r²SCAN+rVV10 gives a cubic SrZrO$_3$(110)/perovskite SrBiO$_3$(010) stack a work of separation of 2.36 J/m², a shortest distance across of 2.06 Å and an interface dipole of 0.13 eV.
r²SCAN+rVV10 predicts that an orthorhombic Ca$_2$SiO$_4$(100)/cubic PbS(110) stack has a work of separation of 0.758 J/m², a shortest distance across of 2.35 Å and an interface dipole of -2.28 eV.
r²SCAN+rVV10 predicts that P63/mmc MoSe2(0001) on R-3m La2GeI2(0001) has a work of separation of 0.22 J/m², a shortest distance across of 3.76 Å and an interface dipole of 0.06 eV.
r²SCAN+rVV10 gives Pnma Ca2Sn(001) on F-43m ZnS(100) a work of separation of 1.68 J/m², a shortest distance across of 2.58 Å and an interface dipole of -2.87 eV.
r²SCAN+rVV10 gives a cubic GaSb(110)/monoclinic HfS$_3$(001) stack a work of separation of 0.24 J/m², a shortest distance across of 2.43 Å and an interface dipole of -0.80 eV.
r²SCAN+rVV10 gives P63/mmc Os(0001) on P63/mmc TiSe(10-10), fit 2 a work of separation of 2.74 J/m², a shortest distance across of 2.45 Å and a contact potential of 1.58 eV.
r²SCAN+rVV10 gives a hexagonal Zn(0001)/cubic GaP(111)B stack (remark: this method failed a lab check: work of separation) a work of separation of 1.41 J/m².
r²SCAN+rVV10 gives a cubic Ir(111)/cubic YIr$_2$(111) stack a work of separation of 4.49 J/m², a shortest distance across of 2.54 Å and a contact potential of 1.80 eV.